Computed values

According to r2SCAN with hybrid band edges, a-Sc0.7Ga0.3O1.5/4H-SiC (remark: a learned potential made the glass) has an E_v(4H-SiC) - E_v(Sc0.7Ga0.3O1.5) of 2.11 eV.
According to r2SCAN+rVV10, KCaYCl6 (potassium calcium yttrium chloride) (No. 163) has a m_n* parallel to the (001) plane of 3.4 m_e and an effective mass of electrons along the crystallographic c axis of 13 m_e.